Calculated properties

We ran strained cells' levels (r2SCAN, without spin-orbit coupling) on rhombohedral CdAlSbSe (R3m) and found that its deformation potential E_def of the valence band is 3.1 eV.
When BaBi2O4 (C2/m) is calculated with strained cells' levels (r2SCAN, without spin-orbit coupling), the deformation potential E_def of the valence band is 0.4 eV.